Calculated properties

With r²SCAN, we obtain for MgHfO3 in R-3 a total magnetic moment of 0.00 μB per formula unit.

Calculations on Na2 Pt1 S2 in #36 with r²SCAN yield a total spin moment per formula unit of 0.00 μB.

With rVV10, we obtain for Co4 Ni3 Pd3 in #156 (remark: another spin order may be lower) a net magnetic moment of 9.77 μB per formula unit.

Calculations on Pd2HfIn in Fm-3m with BLYP yield a magnetic moment per formula unit of 0.00 μB.

With GGA-PBEsol, we obtain for Ba4 Nb25 O40 in #10 a net magnetic moment of 0.00 μB/formula unit.

Calculations on YZr2Ta3W4 in P4/mmm with r²SCAN yield a total magnetic moment per formula unit of 0.00 μB.

Calculations on Al5 Cu1 Ni2 in #166 with r²SCAN yield a net magnetisation of 0.00 μB per formula unit.

With PBE+U, we obtain for Ni1 O8 Rb1 Re2 in #147 (remark: another spin order may be lower) a total magnetic moment of 1.00 μB per formula unit.

Calculations on Au1 F6 Ir1 in #148 with BLYP (remark: another spin order may be lower) yield a net magnetic moment of 2.0 μB per formula unit.

Calculations on barium sulphate (BaSO₄) in #11 with GGA-PBE yield a total magnetic moment per formula unit of 0.00 μB.

Calculations on Al6 In1 Sb7 in #173 with r²SCAN+rVV10 yield a net magnetic moment of 0.00 μB per formula unit.

Calculations on Au3 Hf2 Na1 O6 in #12 with r²SCAN yield a total spin moment of 0.00 μB per formula unit.

Calculations on Al11 K1 Na10 O22 in #8 with r²SCAN yield a net moment per formula unit of 0.00 μB.

With r²SCAN, we obtain for Nd2 O10 Tb4 in #10 (remark: 4f moments left out) a net magnetic moment of 0.00 μB per formula unit.

With SCAN, we obtain for B2 Li3 O6 Sc1 in #14 a net magnetisation of 0.00 μB per formula unit.

Calculations on BiHfTaO6 in Pna21 with HSE yield a magnetic moment of 0.00 μB per formula unit.

With GGA-PBEsol, we obtain for Ti6PbBi in Pm-3 a net moment per formula unit of 0.00 μB.

Calculations on MgV2Cl6 in C2/m with r²SCAN (remark: not the ground state) yield a net moment of 6.00 μB/formula unit.

With HSE, we obtain for Ba1 La2 O4 in #1 a magnetic moment of 0.00 μB/formula unit.

With r²SCAN, we obtain for NaReO4 in I41/amd a total spin moment of 0.00 μB/formula unit.

With GGA-PBEsol, we obtain for epsilon-HFeO2 in Pmn21 (remark: other calculations of this phase find no net moment) a total spin moment of 1.0 μB/formula unit.

Calculations on Ce1 Gd2 In3 in #123 with GGA-PBEsol (remark: another spin order may be lower) yield a net moment of 15.57 μB/formula unit.

Calculations on Cs4BSe2I3 in C2/m with r²SCAN yield a magnetic moment of 0.00 μB/formula unit.

With r²SCAN+U, we obtain for Cd1 Cl6 Na1 Pu1 in #163 a net moment of 5.00 μB/formula unit.

Calculations on Al3 Co3 Ni2 Ti2 in #99 with PBEsol+SOC yield a total spin moment per formula unit of 0.01 μB.

Calculations on Al2 Co1 Hf1 in #63 with r²SCAN yield a total spin moment of 0.00 μB/formula unit.

Calculations on Cu3 Ni2 Pt2 Ru1 in #107 with rVV10 (remark: another spin order may be lower) yield a total spin moment of 0.69 μB/formula unit.

Calculations on Pd2PtCd2In in Pmc21 with r²SCAN yield a net moment of 0.00 μB/formula unit.

With r²SCAN, we obtain for Cu1 Ni4 Sc1 in #216 a magnetic moment per formula unit of 0.89 μB.

Calculations on Al4 Cu1 Ga1 W2 in #115 with r²SCAN yield a magnetic moment of 0.00 μB/formula unit.

With r²SCAN, we obtain for AlB2-type DyGa₂ (remark: 4f moments left out) a net moment of 0.00 μB/formula unit.

Calculations on spinel MnV₂O₄ with B3LYP yield a net magnetic moment of 3.00 μB per formula unit.